DFT results

r²SCAN predicts that monoclinic Sr7NbSi2N9 [#11] has a unit cell volume of 623.6 Å³ and a number of formula units Z of 2. LDA gives monoclinic Ir4Pt2CoNiSi8 [#8] a unit cell volume of 434.2 Å³ and a number of formula units Z of 2. GAM predicts that SC16 GaAs [Pa-3] has a unit cell volume of 373.0 Å³ and a number of atoms in the cell of 16. r²SCAN gives tetragonal AlB2N2P [#119] a unit cell volume of 112.2 Å³, a number of atoms in the cell of 12 and a volume per atom of 9.351 Å³. r²SCAN predicts that monoclinic BaYGe2 [#11] has a unit cell volume of 216.8 Å³ and a number of formula units Z of 2. GGA-PBE predicts that tetragonal MgNi2O4 [#88] has a unit cell volume (Z = 4) of 285.8 Å³. LDA gives trigonal GaBP2 [#156] a unit cell volume of 61.94 Å³ and a number of formula units Z of 1. GGA-PBEsol predicts that orthorhombic Ag2Ga2SeTe3 [#42] has a unit cell volume of 766.6 Å³ and a number of formula units Z of 4. PET-OMAD-S+D3(BJ) (machine-learned potential) gives orthorhombic GeAsSe [#52] a unit cell volume of 555.8 Å³ and a number of formula units Z of 8. HSE predicts that tetragonal Mn7SiO12 [#142] has a unit cell volume (Z = 8) of 1662 Å³. r²SCAN gives cubic ZrRhP [#216] a unit cell volume (Z = 4) of 211.7 Å³ and a volume per atom of 17.64 Å³. r²SCAN predicts that trigonal Y2Pt3CuAl2 [#156] has a unit cell volume of 147.5 Å³ and a number of atoms in the cell of 8.